DFT results

r2SCAN gives AgAu14Sn (space group P4/mmm) a mean ε2 over 800–2500 nm (interband only, no Drude term) of 32.